Calculated properties

K$_5$Te$_3$ (I4/m, #87) | r2SCAN+rVV10 | bulk modulus: 18 GPa
CuGa$_2$AsTe$_2$ (I-4m2, #119) | r2SCAN | density ρ: 5.73 g/cm^3 | E$_{hull}$ (compound itself excluded from the hull): 17 meV atom⁻¹ | cohesive energy E$_c$: 3.19 eV/atom